Computed values

| formula | space group | theory | ΔE$_g$(ZPR) with r²SCAN phonons [meV] | vibrational correction to the static bandgap at 300 K from r2SCAN lattice dynamics [meV] | dE_g/dT near 300 K (r2SCAN phonons) [meV/K] |
|---|---|---|---|---|---|
| AgAl$_3$As$_2$Se$_2$ | No. 115 | r2SCAN's harmonic phonons, and in part a learned potential's expansion of a structure that it relaxed and DFT didn't | -85 | -133 | -0.304 |